DFT results

HfSi₂O₆ (C2, No. 5) / r2SCAN meta-GGA / net magnetic moment: 0.00 μB/formula unit